First-principles data

According to r2SCAN+SOC, orthorhombic HfAu (Pmma) has a cell volume V of 76.22 Å³ and a number of atoms in the cell of 4.

According to MACE-MPA-0+D3(BJ) (machine-learned potential), orthorhombic SrPbZr2O6 (Amm2) has a unit-cell volume of 289.6 Å³ and a number of formula units Z of 2.

According to SevenNet-0 (machine-learned potential), tetragonal BaSrZrTaO6 (I-4m2) has a unit cell volume of 288.9 Å³, a number of formula units Z of 2 and a volume per atom of 14.44 Å³.

According to r2SCAN+rVV10, BiNbO4 (P-1) has a unit cell volume of 324.5 Å³ and a number of formula units Z of 4.

According to GGA-PBEsol, AlInGa2P3As (Pm) has a unit cell volume of 176.6 Å³ and a number of formula units Z of 1.

According to GGA-PBEsol, rhombohedral NaBiO3 (sodium metabismuthate) (R-3c) has a conventional cell volume (hexagonal axes) of 399.7 Å³ and a number of formula units Z of 6.

According to rVV10, 3R-molybdenum(IV) selenide has a unit cell volume (hexagonal axes) of 191.6 Å³, a number of atoms in the cell of 9 and a volume per atom of 21.29 Å³.

According to PET-OMAD-S (machine-learned potential), rhombohedral CdZnSi2O6 (R3) has a volume of the conventional unit cell (hexagonal axes) of 293.7 Å³ and a number of atoms in the cell of 30.

At the r2SCAN+rVV10 level, rhombohedral NaTaN2 (R-3m) shows a volume of the unit cell (hexagonal axes, 12 atoms) of 141.2 Å³ and a volume per atom of 11.77 Å³.

According to MS2, tetragonal Na2SrAsF (P4/mmm) has a unit cell volume (5 atoms) of 105.4 Å³.

At the optB86b-vdW level, tetragonal LuOBr (lutetium oxide bromide) (P4/nmm) shows a cell volume V of 117.7 Å³, a number of atoms in the cell of 6 and a volume per atom of 19.62 Å³.

According to r²SCAN, La2Mn5B4 (Fmmm) has a volume of the unit cell of 603.0 Å³, a number of formula units Z of 4 and a volume per atom of 13.70 Å³.